Task: estimate the r2SCAN meta-GGA result for Ba3Fe4Pd2As6 [I4/mmm].
Answer: unit cell volume 658.2 Å³ and number of atoms in the cell 30

Q: What does DFT (PBEsol) give for PtCd2Ag2 [Cm]?
A: The unit cell volume (10 atoms) is 172.0 Å³.

Task: estimate the DFT (PBE) result for cotunnite-type SrH2 [Pnma].
Answer: unit cell volume (12 atoms) 179.2 Å³

Q: What does DFT-LDA give for CdZnSiGeAs4 [I-4]?
A: The unit cell volume is 366.7 Å³, the number of formula units Z is 2 and the volume per atom is 22.92 Å³.